Formula & Space group & System & Method & Remark & Result \\
\hline
In₃AgP₂Te₂ & P-4m2 & magnesium incorporated on the indium sublattice (Mg_In), 1d position, fractional coordinates 0, 0, 0.5 & r2SCAN+rVV10 with HSE06 band edges & - & acceptor ionization energy (-/0) 0.05 eV; (-/0) level's depth below the conduction band minimum 0.68 eV \\
Hg₂MgS₃ & Cmc2₁ & lithium incorporated on the mercury sublattice (Li_Hg) & HSE06 & - & (-/+) level relative to the valence band maximum 0.31 eV; (-/+) level's depth below the conduction band minimum 1.45 eV \\
wurtzite zinc oxide & - & oxygen vacancy (V_O) & PBE0 & - & (0/2+) level relative to the valence band maximum 2.00 eV \\
ferroelectric orthorhombic hafnium oxide & - & native hafnium interstitial (Hfᵢ) & r2SCAN with HSE06 band edges & further charges may be stable & (3+/4+) level relative to the valence band maximum 3.58 eV; (3+/4+) level's depth below the conduction band minimum 2.50 eV; (+/3+) level relative to the valence band maximum 4.03 eV; (+/3+) level's depth below the conduction band minimum 2.06 eV; (0/+) level relative to the valence band maximum 4.33 eV; donor ionization energy (0/+) 1.75 eV \\
potassium uranate (K₂UO₄) & I4/mmm & native potassium interstitial (Kᵢ) & r2SCAN with HSE06 band edges & - & (0/+) level relative to the valence band maximum 2.81 eV; donor ionization energy (0/+) 1.11 eV \\
MoW₂Se₂S₄ & P-6m2 & tungsten vacancy (V_W) & r2SCAN+rVV10 with HSE06 band edges & further charges may be stable & acceptor ionization energy (-/0) 0.36 eV; (-/0) level's depth below the conduction band minimum 1.12 eV; (3-/-) level relative to the valence band maximum 0.89 eV; (3-/-) level's depth below the conduction band minimum 0.58 eV \\
alpha-quartz germanium dioxide & - & nitrogen-hafnium pair (N_O–Hf_Ge) & r2SCAN & the host may rearrange around Hf_Ge–N_O(+2) & (+/2+) level relative to the valence band maximum 0.74 eV \\
scheelite-type ScVO4 & I41/a & Mo on V's site & r2SCAN with HSE06 band edges & - & (0/+) level relative to the valence band maximum 3.15 eV; donor ionization energy (0/+) 0.83 eV \\
CuBSe₂ & Pna2₁ & silicon incorporated on the boron sublattice (Si_B) & r2SCAN with HSE06 band edges & - & (-/+) level relative to the valence band maximum 1.41 eV; (-/+) level's depth below the conduction band minimum 1.19 eV \\
cubic scandium oxide & - & sulfur incorporated on the oxygen sublattice (S_O) & HSE06 & further charges may be stable & (2+/4+) level relative to the valence band maximum 1.61 eV; (2+/4+) level's depth below the conduction band minimum 4.10 eV; (0/2+) level relative to the valence band maximum 2.03 eV; (0/2+) level's depth below the conduction band minimum 3.69 eV \\
AlCdAsSe & R3m & oxygen incorporated on the arsenic sublattice (O_As) & HSE06 & - & (-/+) level relative to the valence band maximum 1.20 eV; (-/+) level's depth below the conduction band minimum 0.80 eV \\
lanthanum niobate (LaNbO₄) & I4₁/a & antisite lanthanum on the niobium sublattice (La_Nb) & DD-RSH-CAM & - & (2-/0) level relative to the valence band maximum 2.27 eV; (2-/0) level's depth below the conduction band minimum 4.78 eV \\
Ba2(BO3)Br & P-3m1 & Ba vacancy, site 2d at 1/3 2/3 0.07 & r2SCAN with HSE06 band edges & further charges may be stable & (2-/-) level relative to the valence band maximum 1.49 eV; (2-/-) level's depth below the conduction band minimum 3.39 eV \\
4H-SiC & P63mc & C on Si's site next to interstitial N & r2SCAN & C_Si–N_i(+2) can rearrange into a lower defect; the host may rearrange around C_Si–N_i(+2); C_Si–N_i(+1) can rearrange into a lower defect; the host may rearrange around C_Si–N_i(+1); C_Si–N_i can rearrange into a lower defect & (+/2+) level relative to the valence band maximum 0.58 eV \\
MoSc₆O₁₂ & R-3 & native molybdenum interstitial (Moᵢ) & HSE06 & - & (5+/6+) level relative to the valence band maximum 1.84 eV; (5+/6+) level's depth below the conduction band minimum 1.95 eV; (4+/5+) level relative to the valence band maximum 2.22 eV; (4+/5+) level's depth below the conduction band minimum 1.58 eV; (3+/4+) level relative to the valence band maximum 2.51 eV; (3+/4+) level's depth below the conduction band minimum 1.29 eV \\
AgAl3As2Se2 & P-4m2 & As vacancy & HSE06 & further charges may be stable & (-/+) level relative to the valence band maximum 1.10 eV; (-/+) level's depth below the conduction band minimum 0.96 eV; (3-/-) level relative to the valence band maximum 2.02 eV; (3-/-) level's depth below the conduction band minimum 0.04 eV \\
SiAs4Se8 & F-43m & interstitial H & HSE06 & - & (0/+) level relative to the valence band maximum 1.03 eV; donor ionization energy (0/+) 0.00 eV \\
BeGeN₂ & Pna2₁ & carbon incorporated on the nitrogen sublattice (C_N), Wyck. 4a, frac. coords. 0.09 0.63 0.39 & r2SCAN with HSE06 band edges & - & (0/+) level relative to the valence band maximum 0.36 eV; donor ionization energy (0/+) 4.66 eV; acceptor ionization energy (-/0) 1.58 eV; (-/0) level's depth below the conduction band minimum 3.44 eV \\
Zn8Se7S & F-43m & F on S's site & HSE06 & - & (-/+) level relative to the valence band maximum 2.12 eV; (-/+) level's depth below the conduction band minimum 0.35 eV \\
Ca6SnO8 & Fm-3m & Sn on Ca's site & DD-RSH-CAM & further charges may be stable & (0/2+) level relative to the valence band maximum 4.45 eV; (0/2+) level's depth below the conduction band minimum 2.09 eV \\
InBiBa₂S₅ & Cmc2₁ & fluorine incorporated on the sulfur sublattice (F_S), Wyck. 4a, frac. coords. 0 0.5 0.91 & HSE06 & - & (-/+) level relative to the valence band maximum 1.90 eV; (-/+) level's depth below the conduction band minimum 0.37 eV \\
strontianite (strontium carbonate) & Pnma & lanthanum incorporated on the strontium sublattice (La_Sr) & r2SCAN with HSE06 band edges & - & (-/+) level relative to the valence band maximum 4.58 eV; (-/+) level's depth below the conduction band minimum 1.86 eV \\
Ta₂Ca₄O₉ & P2₁/c & lanthanum incorporated on the calcium sublattice (La_Ca), atomic position 4e: 0.29, 0.5, 0.77 & r2SCAN with HSE06 band edges & further charges may be stable & (0/+) level relative to the valence band maximum 4.90 eV; donor ionization energy (0/+) 0.68 eV \\
GaAl3O6 & P-1 & Si on Al's site, site 2i at 0.2 0.7 0.18 & r2SCAN with HSE06 band edges & further charges may be stable & (-/+) level relative to the valence band maximum 5.67 eV; (-/+) level's depth below the conduction band minimum 0.09 eV \\